DFT results

With HSE06, we obtain for FeSbO2F2(301) in C2/c, monoclinic (FeSbO2F2 termination above FeSbO2F2, from the bulk band edges) a surface electron affinity (EA) of 5.2 eV. Calculations on Cs2ZrCl6(100) on top of Sr4P2O(001) with r²SCAN+rVV10 yield a work of separation of 0.20 J/m², a minimum distance across the interface d_min of 3.19 Å and a dipole-induced potential shift at the interface of -0.47 eV. With HSE06, we obtain for a B dopant on a Si site in amorphous O66.67Hf16.67Si16.67 (mean over sites) (remark: this method missed its lab check; a learned potential made the glass; only 3 of 6 sites gave a value) a vertical defect level above E_v, charge state -1 to 0 of 0.24 eV and an E_C − E_t, vertical transition -1 → 0 of 5.67 eV. Calculations on LiCaBiCl6 in P-31c, trigonal with r²SCAN+rVV10 yield a distance to the convex hull of 32 meV atom⁻¹, a cohesive energy of 3.51 eV atom⁻¹, a calculated density of 3.36 g/cm³ and an E_form (SOC) of -1.873 eV atom⁻¹. With r2SCAN, we obtain for ScTiAu6 in Pmm2, orthorhombic a volume dependence of the magnetic moment, ∂ln m/∂ln V of 1.70 and a modulus of hydrostatic compression of 147 GPa. With r²SCAN+U, we obtain for CrTc2O2F7 in C2/c, monoclinic a cell volume per atom of 13 Å3/atom. With r²SCAN+rVV10, we obtain for CaF2(111) on top of Ge(111) a minimum distance across the interface d_min of 3.33 Å. Calculations on HfPt3 on c-BN(001) with r2SCAN yield a specific interfacial energy of 4.25 J/m².